Simulation summary

Formula  Space group  Theory  Drift velocity of electrons in an electric field of 100 kV/cm [10⁷ cm/s]
Mg2Al2Se5  P-3m1  ensemble Monte Carlo (on r2SCAN's valleys corrected by HSE06)  1.34